Calculated properties

We ran hybrid DFT (HSE06) on In6ReSe7 (P1) (far configuration) (remark: doubtful: it includes the strain energy of another functional's geometry) and found that its defect pairing energy (negative when pairing is favourable) is -0.072 eV.